DFT results

[r2SCAN] W10Si3B3 in Fmm2: theoretical band gap with spin-orbit coupling = 0.00 eV